Calculated properties

r²SCAN gives Au8Ag4Ba (#139) an energy above the convex hull of 58 meV/atom, a cohesive energy (E_coh) of 3.35 eV per atom, a density of states at the Fermi energy of 0.20 per eV per atom, a bare Sommerfeld coefficient of 6.1 mJ/(mol K²), a theoretical density of 13.92 g/cm^3 and an E_form (SOC) of -0.192 eV per atom. r2SCAN+U gives InNiCuF6 (#163) a constant-volume heat capacity at 50 K of 47.7 J/(mol K), a constant-volume heat capacity at 100 K of 103.5 J/(mol K), a constant-volume heat capacity at 200 K of 170.1 J/(mol K), a constant-volume heat capacity at 298 K of 196.2 J/(mol K), a constant-volume heat capacity at 600 K of 216.9 J/(mol K) and a constant-volume heat capacity at 1000 K of 221.4 J/(mol K). r²SCAN predicts that Cu3RhSr2Ge4 (#115) has an energy above the convex hull of 73 meV/atom, a cohesive energy (E_coh) of 4.07 eV per atom, a density of states at the Fermi energy of 0.47 per eV per atom, a bare Sommerfeld coefficient of 11.1 mJ/(mol K²) and a theoretical density of 6.80 g/cm^3. PBEsol+DMFT gives RuPb2 (P42/mnm) a Sommerfeld coefficient γ of 3.081 mJ/(mol K²). When ErH2 (Fm-3m) is measured, the density is 8.36 g/cm³ (fluorite). r²SCAN gives β-ErH2 (#225) an energy above the convex hull of 0.0 meV/atom, a density of states at the Fermi energy of 0.20 per eV per atom, a bare Sommerfeld coefficient of 1.38 mJ/(mol K²) and a theoretical density of 8.47 g/cm^3. r²SCAN gives PtRh2Mn3 (#164) an energy above the convex hull of 9 meV/atom, a cohesive energy (E_coh) of 4.91 eV per atom, a density of states at the Fermi energy of 0.29 per eV per atom, a bare Sommerfeld coefficient of 4.08 mJ/(mol K²), a theoretical density of 10.92 g/cm^3 and an E_form (SOC) of -0.527 eV per atom. r2SCAN+U gives Li2Fe(SO4)2 (P21/c) an entropy of lattice vibrations at 50 K of 13 J/(mol K), an entropy of lattice vibrations at 100 K of 53 J/(mol K), an entropy of lattice vibrations at 200 K of 140 J/(mol K), an entropy of lattice vibrations at 298 K of 216 J/(mol K), an entropy of lattice vibrations at 600 K of 389 J/(mol K) and an entropy of lattice vibrations at 1000 K of 538 J/(mol K). PBEsol+DMFT predicts that Ti3S2Se4 (#164) has a Sommerfeld coefficient γ of 4.518 mJ/(mol K²). r2SCAN, quasi-harmonic to first order, at constant pressure, with the electrons' part, if any predicts that Li4Ca3Si2N6 (C2/m) has a heat capacity at constant pressure at 300 K (r2SCAN) of 267 J/(mol K). r²SCAN gives FeCr3Hf2 (#12) an energy above the convex hull of 105 meV/atom, a cohesive energy (E_coh) of 4.60 eV per atom, a density of states at the Fermi energy of 0.57 per eV per atom, a bare Sommerfeld coefficient of 8.10 mJ/(mol K²), a theoretical density of 10.39 g/cm^3 and an E_form (SOC) of 0.037 eV per atom. r²SCAN gives AcLa3H8 (#221) an energy above the convex hull of 3 meV/atom, a cohesive energy (E_coh) of 3.56 eV per atom, a density of states at the Fermi energy of 0.30 per eV per atom, a bare Sommerfeld coefficient of 8.4 mJ/(mol K²), a theoretical density of 5.76 g/cm^3 and an E_form (SOC) of -0.723 eV per atom. r²SCAN gives Sc6C3S (#11) an energy above the convex hull of 71 meV/atom, a cohesive energy (E_coh) of 5.90 eV per atom, a density of states at the Fermi energy of 0.33 per eV per atom, a bare Sommerfeld coefficient of 7.8 mJ/(mol K²) and a theoretical density of 3.39 g/cm^3. r²SCAN predicts that CaPd4In8 (I4/mmm) has an energy above the convex hull of 71 meV/atom, a cohesive energy (E_coh) of 3.39 eV per atom, a density of states at the Fermi energy of 0.36 per eV per atom, a bare Sommerfeld coefficient of 11.0 mJ/(mol K²) and a theoretical density of 8.64 g/cm^3. r2SCAN+U+rVV10 predicts that RbV3Cl12 (P-3) has an energy above the convex hull of 93 meV/atom, a density of states at the Fermi energy of 0.68 per eV per atom, a bare Sommerfeld coefficient of 25.4 mJ/(mol K²) and a theoretical density of 2.20 g/cm^3. r²SCAN predicts that GaNi12Zr3 (#123) has an energy above the convex hull of 19 meV/atom, a cohesive energy (E_coh) of 5.12 eV per atom, a density of states at the Fermi energy of 0.34 per eV per atom, a bare Sommerfeld coefficient of 12.8 mJ/(mol K²) and a theoretical density of 8.80 g/cm^3. r²SCAN predicts that Ti5InSe8 (#12) has an energy above the convex hull of 11 meV/atom, a cohesive energy (E_coh) of 4.54 eV per atom, a density of states at the Fermi energy of 0.36 per eV per atom, a bare Sommerfeld coefficient of 11.9 mJ/(mol K²) and a theoretical density of 5.40 g/cm^3.